Calculated properties

Within MACE-MPA-0 (machine-learned potential), monoclinic potassium fluoroselenite (No. 11) (uniaxial strain ε = -0.8% along [100]) is found to have a strain energy of 0.147 meV/atom and a tension-positive uniaxial stress of -0.284 GPa.
B4 magnesium selenide (uniaxial strain ε = -2.25% along [11̄00]) was studied in PBEsol, where its strain energy equals 1.667 meV/atom and its tension-positive uniaxial stress equals -0.882 GPa.
γ-nickel orthosilicate (-1.5% strain along the [111] axis, no transverse cell relaxation) was studied in rigid-ion Morse (force field), where its strain energy equals 2.444 meV/atom and its tension-positive uniaxial stress equals -5.570 GPa.
tetragonal FeGa₅Ta (No. 123) (-2.25% (001) biaxial strain) was studied in PBEsol, where its strain energy equals 9.527 meV/atom and its average in-plane stress (tensile positive) equals -4.663 GPa.
trigonal CoNi₉Pt₂ (No. 164) ((0001) biaxial strain, ε∥ = +1%, ε⊥ = 0) was studied in EAM (force field), where its strain energy equals 3.216 meV/atom and its average in-plane stress (tensile positive) equals 4.461 GPa.
rhombohedral Bi₂CaHfO₆ (No. 146) ((0001) biaxial strain, ε∥ = -3.6%, ε⊥ = 0) was studied in MACE-MPA-0 (machine-learned potential), where its strain energy equals 38.78 meV/atom and its average in-plane stress (tensile positive) equals -12.54 GPa.
cubic FMg₆NSi₂ (No. 225) ((111) biaxial strain, ε∥ = +1.6%, ε⊥ = 0) was studied in LDA, where its strain energy equals 4.144 meV/atom and its average in-plane stress (tensile positive) equals 2.797 GPa.
3C-silicon carbide ((111) biaxial strain, ε∥ = +4.5%, ε⊥ = 0) was studied in GAM, where its strain energy equals 68.47 meV/atom and its average in-plane stress (tensile positive) equals 21.84 GPa.
Within rMS-RPBEl, tetragonal Ag₂CdSe₄Si (No. 121) (uniaxial strain ε = -0.5% along [001]) is found to have a strain energy of 0.073 meV/atom and a tension-positive uniaxial stress of -0.143 GPa.
Within CHGNet 0.3.0 (machine-learned potential), monoclinic N₆Zn (No. 5) ((010) biaxial strain, ε∥ = +2.4%, ε⊥ = 0) is found to have a strain energy of 1.143 meV/atom and an average in-plane stress (tensile positive) of 0.450 GPa.
Within PBEsol, Cu2ZnSiS2Se2 (Fmm2) (-1% biaxial strain in the (001) plane) is found to have a strain energy of 1.173 meV/atom and an average in-plane stress (tensile positive) of -0.994 GPa.
trigonal Ag₂SeSrTe (No. 156) ((101̄0) biaxial strain, ε∥ = +3%, ε⊥ = 0) was studied in PBEsol, where its strain energy equals 15.46 meV/atom and its average in-plane stress (tensile positive) equals 2.992 GPa.
Within MACE-MPA-0 (machine-learned potential), tetragonal Ge₃LaPt (No. 107) (uniaxial strain ε = +3% along [001]) is found to have a strain energy of 4.914 meV/atom and a tension-positive uniaxial stress of 2.569 GPa.
Within WC, tetragonal SnSr₄Te₅ (No. 139) (uniaxial strain ε = -0.75% along [001]) is found to have a strain energy of 0.587 meV/atom and a tension-positive uniaxial stress of -0.740 GPa.
argyrodite BrLi₆O₅P (+1% (001) biaxial strain) was studied in r2SCAN, where its strain energy equals 0.627 meV/atom and its average in-plane stress (tensile positive) equals 1.171 GPa.
trigonal AlGaIn₄N₆ (No. 143) (+3% shear, axes [112̄0] and [11̄00]) was studied in GFN1-xTB (tight binding), where its strain energy equals 1.385 meV/atom and its σ_shear equals 1.055 GPa.
Within PET-OMAD-S+D3(BJ) (machine-learned potential), InGa2Al3As6 (P3m1) (+4.5% biaxial strain in the (0001) plane) is found to have a strain energy of 39.42 meV/atom and an average in-plane stress (tensile positive) of 5.666 GPa.
orthorhombic CTa₂Zr (No. 65) ((001) biaxial strain, ε∥ = +2%, ε⊥ = 0) was studied in PET-OMat-S (machine-learned potential), where its strain energy equals 18.66 meV/atom and its average in-plane stress (tensile positive) equals 8.684 GPa.
AgCuMgSnTe4 (I-4) (-2% uniaxial strain along [001]) was studied in LDA, where its strain energy equals 1.116 meV/atom and its tension-positive uniaxial stress equals -0.571 GPa.
Within r2SCAN, RuIn3 (P42/mnm) (-0.5% uniaxial strain along [100]) is found to have a strain energy of 0.244 meV/atom and a tension-positive uniaxial stress of -0.618 GPa.
Within MACE-MPA-0 (machine-learned potential), MnRu4Pb3 (I4/mmm) (-0.8% biaxial strain in the (001) plane) is found to have a strain energy of 1.633 meV/atom and an average in-plane stress (tensile positive) of -1.894 GPa.
Au2Pb (Fd-3m) (-1% biaxial strain in the (001) plane) was studied in PBEsol, where its strain energy equals 1.781 meV/atom and its average in-plane stress (tensile positive) equals -1.323 GPa.
Within r2SCAN, A15 AuNb₃ (+3% (111) biaxial strain) (remark: doubtful) is found to have a strain energy of 18.01 meV/atom.
Within PBEsol, monoclinic As₂In₅P₂Sb (No. 8) (uniaxial strain ε = +1.6% along [100]) is found to have a strain energy of 1.905 meV/atom and a tension-positive uniaxial stress of 1.358 GPa.
Ga2Al4P3Sb3 (P-4m2) (-3.6% biaxial strain in the (001) plane, other dimensions held) was studied in MACE-MPA-0 (machine-learned potential), where its strain energy equals 32.39 meV/atom and its average in-plane stress (tensile positive) equals -6.212 GPa.
orthorhombic AsLa₂P₄Sc₃ (No. 44) (+1.6% (010) biaxial strain) was studied in CHGNet 0.3.0 (machine-learned potential), where its strain energy equals 5.264 meV/atom and its average in-plane stress (tensile positive) equals 2.078 GPa.
Within PET-OMat-S+D3(BJ) (machine-learned potential), monoclinic zirconium molybdate (No. 12) (+2.25% shear, axes [100] and [010]) is found to have a strain energy of 1.041 meV/atom and a σ_shear of 0.921 GPa.
Within r2SCAN, tetragonal Cs₂H₄Mg (No. 139) ((100) biaxial strain, ε∥ = +2.4%, ε⊥ = 0) is found to have a strain energy of 2.516 meV/atom and an average in-plane stress (tensile positive) of 0.795 GPa.
Within LDA, trigonal Cd₄Mg₂S₃Se₃ (No. 156) (+2% (0001) biaxial strain) is found to have a strain energy of 5.616 meV/atom and an average in-plane stress (tensile positive) of 1.699 GPa.
Within MACE-MPA-0 (machine-learned potential), orthorhombic Fe₅GaGeMn (No. 38) (uniaxial strain ε = +0.5% along [010]) is found to have a strain energy of 0.160 meV/atom and a tension-positive uniaxial stress of 0.846 GPa.
rhombohedral SeTeZn₂ (No. 160) ((0001) biaxial strain, ε∥ = +3%, ε⊥ = 0) was studied in SevenNet-0 (machine-learned potential), where its strain energy equals 15.26 meV/atom and its average in-plane stress (tensile positive) equals 2.880 GPa.
Within r2SCAN, Hf2Ni2AlAs (I-42d) (+2% uniaxial strain along [001]) is found to have a strain energy of 4.131 meV/atom and a tension-positive uniaxial stress of 3.910 GPa.